We ran r²SCAN on orthorhombic lanthanum tantalate (under biaxial strain of -1.2% in the (010) plane) and found that its distance from oxygen to the furthest atom in its first coordination sphere is 2.083 Å and its perpendicular strain ε⊥ along the (010) normal is 1.231 %.
When monoclinic scandium(III) telluride [No. 12] is calculated with r2SCAN+rVV10, the number of 3d electrons per scandium atom in filled states is 1.7, the occupied Sc 3d band center relative to the valence band maximum is -2.57 eV, the number of 5s electrons per tellurium atom in filled states is 1.8, the occupied Te 5s band center relative to the valence band maximum is -11.04 eV, the number of 5p electrons per tellurium atom in filled states is 4.6 and the occupied Te 5p band center relative to the valence band maximum is -2.62 eV.
When As on Se's site in antifluorite Na2Se [Fm-3m] is calculated with r2SCAN+rVV10 with HSE06 band edges, the no-phonon line energy for hole trapping by the defect in charge state -1 is 1.88 eV, the Franck–Condon relaxation energy on hole trapping by the -1 charge state is 0.49 eV, the average vibrational quantum for hole capture by a center of charge -1 is 25 meV, the lower-bound estimate of the Huang–Rhys parameter S for hole trapping in charge state -1 is 19.8, the classical barrier height Eb for nonradiative h⁺ capture at q = -1 is 0.99 eV and the peak photon energy emitted if hole capture by the -1 charge state is radiative is 1.39 eV.
We ran r²SCAN on 189Os Mössbauer spectroscopy of rhombohedral BaO6OsRb2 [No. 148] and found that its Os Mössbauer isomer shift with respect to the ¹⁸⁹Ir source is -2.86 mm/s.
When rhombohedral CdMg2S2Se [No. 160] is calculated with GGA-PBEsol, the average volume per atom is 24.4 Å³/atom.
We ran HSE on hexagonal LaMg3P3 [No. 194] and found that its optical permittivity ε_opt is 8.00, its optical index n is 2.83, its birefringence is 0.065, its reflectance in the transparent region below the gap is 0.228 and its high-frequency polarizability α∞ is 27.6 Å³ per formula unit.
We ran r2SCAN+rVV10 on tetragonal CaSrZn [No. 129] and found that its formation energy from the elements is -0.13 eV/atom.
When orthorhombic LaRh5 [No. 74] is calculated with r²SCAN, the lanthanum 5d density of states at the Fermi energy per eV per lanthanum atom is 0.27, the lanthanum 4f density of states at the Fermi energy per eV per lanthanum atom is 0.077 and the rhodium 4d density of states at the Fermi energy per eV per rhodium atom is 1.22.
When orthorhombic Au2CaCd5(121) surface [No. 71] is calculated with GGA-PBEsol, the work function is 3.94 eV.
We ran r2SCAN+rVV10 shifted to the HSE06 gap on N2TeSe2 [C2/m] and found that its refractive index at 589 nm normal to the ab plane is 3.45, its n (E ∥ b, λ = 589 nm) is 5.16 and its refractive index at 589 nm for light polarized along a is 5.16.
We ran r2SCAN+rVV10 on Cu2(OH)3Cl [P21/m] and found that its elastic modulus c46 is 1.8 GPa.
We ran r2SCAN+U+rVV10 on tetragonal BaBr4Fe [No. 98] and found that its spacing between the uppermost valence band and the next one of like spin is 0.72 eV.